crystal	space group	functional	cell volume V [Å³]	number of atoms in the cell	volume per atom [Å³]
PbLu2S4	No. 62	r2SCAN	658.8	28	23.53